First-principles data

Calculations on intermetallic LaPtAuSn2 (P4/nmm, #129) with r²SCAN yield a states at the Fermi level of 0.35 per eV per atom.
With HSE06, we obtain for lead cadmium manganese chloride (PbCd2MnCl8) (P2/m, #10) a computed band gap of 4.05 eV.
Calculations on V2OH2F2 (C2/c, #15) (shear strain of +3.6% between the [010] and [001] directions) with HSE06 yield a magnetic moment of 0.57 μB per atom.
With r2SCAN+rVV10, we obtain for the (100) surface of Ba19In9N9 (C2/m) (ending in half a plane of Ba over BaIn3) an outer atoms move out from slab middle (Ba) of -0.02 Å.
With r2SCAN+rVV10, we obtain for Sr2P2Se6 (P21/c, #14) a hole mass (at 8° from c) of 1.3 m_e, a hole mass (at 8° from the normal to the bc plane) of 1.8 m_e and a hole mass (along b) of 2.5 m_e.
Calculations on C4H8Cl2NpO3 (C2/c, #15) with r2SCAN+rVV10 (remark: without LO-TO splitting) yield a highest zone-center phonon of 3139 cm⁻¹.
With r2SCAN with spin–orbit coupling, we obtain for electrons in CaMgGeO4 (Pnma, #62) a Seebeck coefficient at 300 K (doping 1e+18 per cm³) of -386 μV/K, a Seebeck coefficient at 300 K (doping 1e+19 per cm³) of -197 μV/K and a Seebeck coefficient at 300 K (doping 1e+20 per cm³) of -61 μV/K.
With r2SCAN+rVV10, we obtain for C16H13Br2ClN2O3 (P21, #4) an electron effective mass of 9.40 electron masses.